DFT results

| Crystal | Symmetry | Case | Method | Result |
|---|---|---|---|---|
| dhcp FeH | - | - | PBEsol+DMFT | electronic heat capacity coefficient γ 20.80 mJ/(mol K²) |
| K2PO3F | Pnma | - | r2SCAN | vibrational entropy (50 K) 25.2 J/(mol K); vibrational entropy (100 K) 70.7 J/(mol K); vibrational entropy (200 K) 138.6 J/(mol K); vibrational entropy (298 K) 187.6 J/(mol K); vibrational entropy (600 K) 289.8 J/(mol K); vibrational entropy (1000 K) 372.4 J/(mol K) |
| Ti2Fe3Pt4 | C2/m | - | r2SCAN | energy above hull 76 meV/atom; cohesive energy 5.73 eV/atom; states at Fermi level 0.60 per eV per atom; unenhanced Sommerfeld coefficient 12.60 mJ/(mol K²); density 13.45 g/cm³; formation energy with spin-orbit coupling -0.604 eV/atom |
| Au5In2Pd5 | C2/m | - | r2SCAN | energy above hull 31 meV/atom; cohesive energy 3.85 eV/atom; states at Fermi level 0.33 per eV per atom; unenhanced Sommerfeld coefficient 9.4 mJ/(mol K²); density 14.47 g/cm³; formation energy with spin-orbit coupling -0.321 eV/atom |
| RuTa3 | Fm-3m | - | r2SCAN | lowest optical phonon at the zone centre (negative if imaginary) 159.9 cm⁻¹; mean linear thermal expansion coefficient at 300 K 6.039 10⁻⁶/K; mean Grüneisen parameter at 300 K 1.792; heat capacity at constant pressure at 300 K 97.80 J/(mol K); entropy at 298.15 K 138.64 J/(mol K) |
| CrIrNV2 | P4/mmm | - | r2SCAN | energy above hull 102 meV/atom; cohesive energy 5.63 eV/atom; states at Fermi level 0.61 per eV per atom; unenhanced Sommerfeld coefficient 7.20 mJ/(mol K²); density 10.16 g/cm³; formation energy with spin-orbit coupling -0.684 eV/atom |
| Ba2Ir3Al9 | C2/c | - | r2SCAN | energy above hull 76 meV/atom; cohesive energy 4.74 eV/atom; states at Fermi level 0.34 per eV per atom; unenhanced Sommerfeld coefficient 11.3 mJ/(mol K²); density 6.95 g/cm³; formation energy with spin-orbit coupling -0.606 eV/atom |
| RhYZn3 | P2_1/m | - | r2SCAN | energy above hull 55 meV/atom; cohesive energy 3.31 eV/atom; states at Fermi level 0.43 per eV per atom; unenhanced Sommerfeld coefficient 5.05 mJ/(mol K²); density 7.62 g/cm³ |
| S2TiV | Pmma | - | r2SCAN | energy above hull 81 meV/atom; cohesive energy 5.22 eV/atom; states at Fermi level 0.36 per eV per atom; unenhanced Sommerfeld coefficient 3.40 mJ/(mol K²); density 4.29 g/cm³ |
| GaLa4NTe | Cmcm | - | r2SCAN+rVV10 | energy above hull 105 meV/atom; cohesive energy 5.02 eV/atom; states at Fermi level 0.70 per eV per atom; unenhanced Sommerfeld coefficient 11.48 mJ/(mol K²); density 6.43 g/cm³; formation energy with spin-orbit coupling -1.124 eV/atom |
| CrP2 | - | (100) thin film, roughly 7 angstroms thick | PBEsol+DMFT | electronic heat capacity coefficient γ 4.947 mJ/(mol K²) |
| DyRu2Zn20 | Fd-3m | - | r2SCAN | energy above hull 7 meV/atom; states at Fermi level 0.30 per eV per atom; unenhanced Sommerfeld coefficient 16.3 mJ/(mol K²); density 8.00 g/cm³ |
| AgInP2Se6 | P-31c | - | r2SCAN+rVV10 | isochoric heat capacity (50 K) 100 J/(mol K); isochoric heat capacity (100 K) 164 J/(mol K); isochoric heat capacity (200 K) 212 J/(mol K); isochoric heat capacity (298 K) 230 J/(mol K); isochoric heat capacity (600 K) 244 J/(mol K); isochoric heat capacity (1000 K) 247 J/(mol K) |
| GeNbRu | P-6m2 | - | PBEsol+DMFT | electronic heat capacity coefficient γ 3.762 mJ/(mol K²) |
| Al3PtTi2 | Cmmm | - | PBEsol+DMFT | electronic heat capacity coefficient γ 13.044 mJ/(mol K²) |
| CaMg3Ag2 | P6/mmm | - | r2SCAN | energy above hull 34 meV/atom; cohesive energy 2.34 eV/atom; states at Fermi level 0.41 per eV per atom; unenhanced Sommerfeld coefficient 5.76 mJ/(mol K²); density 3.98 g/cm³ |
| Ge3PtSr2 | Pmm2 | - | r2SCAN | energy above hull 30 meV/atom; cohesive energy 4.28 eV/atom; states at Fermi level 0.34 per eV per atom; unenhanced Sommerfeld coefficient 4.80 mJ/(mol K²); density 6.58 g/cm³; formation energy with spin-orbit coupling -0.787 eV/atom |
| VCr5Rh6 | Immm | - | r2SCAN | energy above hull 15 meV/atom; cohesive energy 4.76 eV/atom; states at Fermi level 0.91 per eV per atom; unenhanced Sommerfeld coefficient 25.8 mJ/(mol K²); density 9.44 g/cm³ |
| Cd2CoNPt | P4/mmm | - | PBEsol+DMFT | electronic heat capacity coefficient γ 37.190 mJ/(mol K²) |
| Zr2CuZn | P4/mmm | - | r2SCAN | energy above hull 54 meV/atom; cohesive energy 4.38 eV/atom; states at Fermi level 1.10 per eV per atom; unenhanced Sommerfeld coefficient 10.40 mJ/(mol K²); density 7.25 g/cm³ |
| Fe4ReV | F-43m | - | PBEsol+DMFT | electronic heat capacity coefficient γ 76.86 mJ/(mol K²) |
| LaYTe3 | Pnma | - | r2SCAN, harmonic | ratio of the lowest phonon gap's upper edge to its lower (1 if there is no gap) by r2SCAN 1; zero-point energy by r2SCAN 19.2 meV per atom; vibrational entropy at 298 K by r2SCAN 221.0 J/(mol K); harmonic heat capacity per volume at 298 K by r2SCAN 1.243 MJ/(m³·K) |
| Ca2Mn2As2N | I4/mmm | - | r2SCAN | energy above hull 0.0 meV/atom; cohesive energy 4.05 eV/atom; states at Fermi level 0.22 per eV per atom; unenhanced Sommerfeld coefficient 3.64 mJ/(mol K²); density 4.61 g/cm³ |
| Fe2In3Y4 | P2/m | - | PBEsol+DMFT | electronic heat capacity coefficient γ 56.340 mJ/(mol K²) |